Crystal  Symmetry  Functional  Volume of the conventional unit cell [Å³]  Number of atoms in the cell  Volume per atom [Å³]
Ba2SrTi3O9 (barium strontium titanium oxide)  P3m1  SevenNet-l3i5 (machine-learned potential)  197.1  15  13.14